Computed values

According to r2SCAN+rVV10 shifted to the HSE06 gap, NbSeBr3 (P2/c) has a RI (long-wavelength limit) of 2.46, a high-frequency dielectric constant of 6.06, a refractive index at a wavelength of 589 nm of 2.75, a birefringence Δn at long wavelengths of 0.324, an optical anisotropy Δn (589 nm) of 0.652 and an energy at which direct absorption first reaches 1 per micrometre of 1.97 eV. At the r2SCAN+rVV10 level, a (0001)-oriented InHgAsSe surface (R3m) (terminated by Hg over Se) shows a work function of 4.56 eV. At the r2SCAN meta-GGA level, HgK6F8 (R-3) shows a CBM effective mass of 1.10 m0. According to r2SCAN meta-GGA, Ag3ZrF7 (Cm) has an effective mass of conduction electrons along a direction inclined 5° to the reciprocal lattice vector a* of 0.59 m0, an effective mass of electrons along the crystallographic b axis of 0.74 m0 and an electron mass 5° off the c-axis of 0.83 m0.